Calculated properties

Calculations on β1-K₂ThF₆ with r2SCAN (remark: signs depend on the cell's orientation) yield an ionic contribution to the electro-optic coefficient r11 of 0.66 pm/V.
Calculations on La2Mo2O9 (P1) with r2SCAN (remark: signs depend on the cell's orientation) yield an ionic contribution to the electro-optic coefficient r11 of -6.32 pm/V, an ionic contribution to the electro-optic coefficient r43 of -2.85 pm/V, an ionic contribution to the electro-optic coefficient r31 of -2.38 pm/V, an ionic contribution to the electro-optic coefficient r13 of 1.81 pm/V, an ionic contribution to the electro-optic coefficient r22 of -1.65 pm/V and an ionic contribution to the electro-optic coefficient r42 of 1.58 pm/V.
With r2SCAN, we obtain for TiTa(PO4)3 (R3c) (remark: signs depend on the cell's orientation) an ionic contribution to the electro-optic coefficient r33 of -0.98 pm/V, an ionic contribution to the electro-optic coefficient r22 of 0.54 pm/V, an ionic contribution to the electro-optic coefficient r13 of 0.43 pm/V and an ionic contribution to the electro-optic coefficient r51 of 0.17 pm/V.
With r2SCAN, we obtain for GaAl3As4 (P-43m) (remark: signs depend on the cell's orientation) an ionic contribution to the electro-optic coefficient r41 of 0.66 pm/V.
Calculations on monoclinic TiRhSn (Cm) with r2SCAN (remark: signs depend on the cell's orientation) yield an ionic contribution to the electro-optic coefficient r33 of -0.09 pm/V, an ionic contribution to the electro-optic coefficient r23 of 0.82 pm/V, an ionic contribution to the electro-optic coefficient r51 of 1.03 pm/V, an ionic contribution to the electro-optic coefficient r42 of 0.31 pm/V, an ionic contribution to the electro-optic coefficient r31 of -1.25 pm/V and an ionic contribution to the electro-optic coefficient r21 of 0.84 pm/V.
Calculations on orthorhombic ordered Hg₀.₅Zn₀.₅S (Pmn2₁) with r2SCAN (remark: signs depend on the cell's orientation) yield an ionic contribution to the electro-optic coefficient r33 of 4.52 pm/V, an ionic contribution to the electro-optic coefficient r51 of -3.07 pm/V, an ionic contribution to the electro-optic coefficient r13 of -3.00 pm/V, an ionic contribution to the electro-optic coefficient r23 of -1.21 pm/V and an ionic contribution to the electro-optic coefficient r42 of -0.71 pm/V.
Calculations on Ag2Al2TeSe3 (C2) with r2SCAN and r2SCAN+rVV10 (remark: signs depend on the cell's orientation) yield an ionic contribution to the electro-optic coefficient r32 of 0.90 pm/V, an ionic contribution to the electro-optic coefficient r43 of 0.73 pm/V, an ionic contribution to the electro-optic coefficient r52 of 0.54 pm/V, an ionic contribution to the electro-optic coefficient r63 of 0.44 pm/V, an ionic contribution to the electro-optic coefficient r12 of -0.77 pm/V and an ionic contribution to the electro-optic coefficient r41 of 0.36 pm/V.
With r2SCAN and r2SCAN+rVV10, we obtain for triclinic ordered BaSe₁.₅S₀.₅ (P1) (remark: signs depend on the cell's orientation) an ionic contribution to the electro-optic coefficient r22 of 0.67 pm/V, an ionic contribution to the electro-optic coefficient r31 of -0.41 pm/V, an ionic contribution to the electro-optic coefficient r11 of -0.54 pm/V, an ionic contribution to the electro-optic coefficient r12 of 0.43 pm/V, an ionic contribution to the electro-optic coefficient r13 of 0.34 pm/V and an ionic contribution to the electro-optic coefficient r63 of -0.42 pm/V.
Calculations on triclinic SrCaB₅O₉Cl·H₂O (P1) with r2SCAN (remark: signs depend on the cell's orientation) yield an ionic contribution to the electro-optic coefficient r42 of 2.57 pm/V, an ionic contribution to the electro-optic coefficient r12 of -2.60 pm/V, an ionic contribution to the electro-optic coefficient r62 of 1.90 pm/V, an ionic contribution to the electro-optic coefficient r51 of 1.03 pm/V, an ionic contribution to the electro-optic coefficient r32 of -1.43 pm/V and an ionic contribution to the electro-optic coefficient r13 of 0.87 pm/V.
With r2SCAN, we obtain for monoclinic ordered Cd₀.₅Zn₀.₅S (Cm) (remark: signs depend on the cell's orientation) an ionic contribution to the electro-optic coefficient r11 of -0.84 pm/V, an ionic contribution to the electro-optic coefficient r42 of 0.90 pm/V, an ionic contribution to the electro-optic coefficient r23 of 0.59 pm/V, an ionic contribution to the electro-optic coefficient r31 of 0.54 pm/V, an ionic contribution to the electro-optic coefficient r53 of 0.44 pm/V and an ionic contribution to the electro-optic coefficient r33 of -0.41 pm/V.
With r2SCAN, we obtain for rhombohedral Ba₄Nb₂WO₁₂ (R3m) (remark: signs depend on the cell's orientation) an ionic contribution to the electro-optic coefficient r22 of 3.13 pm/V, an ionic contribution to the electro-optic coefficient r33 of 1.43 pm/V, an ionic contribution to the electro-optic coefficient r51 of 1.68 pm/V and an ionic contribution to the electro-optic coefficient r13 of 0.40 pm/V.
Calculations on monoclinic CsSi(P₂O₇)F (P2₁) with r2SCAN (remark: signs depend on the cell's orientation) yield an ionic contribution to the electro-optic coefficient r22 of -1.42 pm/V, an ionic contribution to the electro-optic coefficient r43 of 0.61 pm/V, an ionic contribution to the electro-optic coefficient r61 of 0.54 pm/V, an ionic contribution to the electro-optic coefficient r32 of 0.40 pm/V, an ionic contribution to the electro-optic coefficient r12 of 0.21 pm/V and an ionic contribution to the electro-optic coefficient r63 of 0.06 pm/V.
Calculations on triclinic CdC₇H₂O₆·3H₂O (P1) with r2SCAN (remark: signs depend on the cell's orientation) yield an ionic contribution to the electro-optic coefficient r33 of -0.23 pm/V, an ionic contribution to the electro-optic coefficient r22 of 0.64 pm/V, an ionic contribution to the electro-optic coefficient r13 of 1.25 pm/V, an ionic contribution to the electro-optic coefficient r53 of -0.74 pm/V, an ionic contribution to the electro-optic coefficient r32 of 0.72 pm/V and an ionic contribution to the electro-optic coefficient r23 of 0.64 pm/V.
Calculations on tetragonal ordered Mg₀.₂Cd₀.₈Te (I4̄m2) with r2SCAN and r2SCAN+rVV10 (remark: signs depend on the cell's orientation) yield an ionic contribution to the electro-optic coefficient r51 of 0.66 pm/V and an ionic contribution to the electro-optic coefficient r13 of 0.65 pm/V.
Calculations on tetragonal HgBeS₂ (I4̄2d) with r2SCAN (remark: signs depend on the cell's orientation) yield an ionic contribution to the electro-optic coefficient r63 of -9.20 pm/V and an ionic contribution to the electro-optic coefficient r41 of -1.80 pm/V.
With r2SCAN and r2SCAN+rVV10, we obtain for orthorhombic Al₅Sb₃Te₃ (Pmm2) (remark: signs depend on the cell's orientation) an ionic contribution to the electro-optic coefficient r13 of 0.25 pm/V, an ionic contribution to the electro-optic coefficient r51 of 0.30 pm/V, an ionic contribution to the electro-optic coefficient r42 of -0.55 pm/V, an ionic contribution to the electro-optic coefficient r23 of -0.61 pm/V and an ionic contribution to the electro-optic coefficient r33 of -0.21 pm/V.